Computed values

crystal	symmetry	theory	remark	net moment per formula unit [μB]
orthorhombic Co$_5$Zn$_3$	#65	DFT-r2SCAN	-	8.52
rhombohedral Ag$_7$CuF$_{12}$	#148	DFT-r2SCAN	-	4.0
tetragonal BiMnO$_2$S	#99	AM05	another spin order may be lower	4.0
hexagonal Zn$_2$Ni$_3$O$_8$	#186	r²SCAN+U	-	0.00
CaSc2NiC4	Immm	DFT-r2SCAN	-	0.9
rhombohedral NaLaSe$_2$	#166	DFT-r2SCAN	-	0.00
orthorhombic MnWI$_5$	#20	r²SCAN+U+rVV10	-	8.00
rhombohedral Ca$_2$H$_3$Br	#166	r²SCAN+rVV10	-	0.00
orthorhombic Pb$_2$MnF$_6$	#64	r²SCAN+U	-	0.00
FePbO3	R-3	r²SCAN+rVV10	-	2.0
monoclinic AlCrF$_5$	#15	DFT-PBE	-	4.00
trigonal RbMgCrCl$_6$	#149	DFT-r2SCAN	-	3.00
tetragonal ThAl$_3$	#139	DFT-r2SCAN	-	0.00
monoclinic YCuTeS	#14	r²SCAN+D4	-	0.00
eta-aluminum trifluoride	-	DFT-r2SCAN	-	0.00
triclinic Fe$_{15}$O$_{16}$	#2	r²SCAN+U	the magnetic order is undecided	6.00